Simulation summary

Task: estimate the HSE06 result for Cu3SiZr2 in R-3m, no. 166.
Answer: calculated band-gap energy 0.0 eV

Q: What does HSE06 give for Cd2HgSSe3Zn in Cm, no. 8?
A: The calculated band-gap energy is 1.2 eV.

Task: estimate the PBEsol result for Mo2Ru in Cmme, no. 67 (in the Mo2Ag lattice).
Answer: calculated band-gap energy 0.0 eV

Q: What does GW (G0W0 from r²SCAN) give for In8NP7 in P-4m2?
A: The calculated band-gap energy is 0.5 eV.